Calculated properties

As4 Cs1 Nd1 Ru4 in #123 was studied in GGA-PBEsol, where its crystal density equals 7.82 g cm⁻³ and its DOS at E<sub>F</sub> equals 0.45 per eV per atom.